First-principles data

Calculations on zirconium germanate (ZrGeO4) (I4_1/amd) (temperature: 300) with r²SCAN yield a lattice thermal conductivity along the most conductive direction at 300 K (BTE, r2SCAN) of 15.72 W/m·K, a Tr(κL)/3 of the isotopically pure material at 300 K (BTE, r2SCAN functional) of 14.17 W/m·K, a four-phonon scattering rate of heat-carrying phonons normalized to their total rate at 300 K (Boltzmann equation, r2SCAN functional) of 4.7 %, a Λ at κ_cum/κL = 0.5 (r2SCAN phonon BTE, 300 K) of 35.8 nm, a lattice thermal conductivity along the a axis at 300 K from the Boltzmann transport equation with r2SCAN of 13.07 W/m·K and a κph(300 K) parallel to b from the Peierls–Boltzmann equation at the r²SCAN level of 13.07 W/m·K.